Computed values

hexagonal Mn3Ge [P63/mmc, No. 194] / r²SCAN / magnetisation with spins free to turn: 0.00 T / lead of the lowest order, collinear or not, over parallel spins: 201 meV per magnetic atom